DFT results

Compound	Space group	Theory	Remark	Result
Mg₂Al	Cmcm, #63	r2SCAN	-	cell volume V (12 atoms) 240.8 Å³
Rb₂Sr(SeO₃)₂	R3̄m, #166	r²SCAN+rVV10	-	unit-cell volume (hexagonal axes) 606.9 Å³; number of atoms in the cell 33; volume per atom 18.39 Å³
MnAu₃Cu	C2/c, #15	PBEsol	-	unit cell volume (20 atoms) 306.4 Å³
Sb₂Fe₂P₃Cl₃	Pmm2, #25	SevenNet-l3i5 (machine-learned potential)	doubtful: it relaxed to a cell whose proportions differ from the given one's by over 8%	conventional cell volume 217.3 Å³; number of atoms in the cell 10; volume per atom 21.73 Å³
NbIr5	P2/m	BEEF-vdW	-	volume of the conventional unit cell (Z = 1) 90.30 Å³
CuPt-type Ga₂SbAs	-	optB88-vdW	-	volume of the unit cell (hexagonal axes) 321.4 Å³; number of formula units Z 3; volume per atom 26.78 Å³
Rb₂Cu₂TiS₄	P4₂/mcm, #132	PBE	-	unit-cell volume (Z = 2) 427.5 Å³
MgMnPdPt	I-4m2	r2SCAN	-	unit cell volume (8 atoms) 121.4 Å³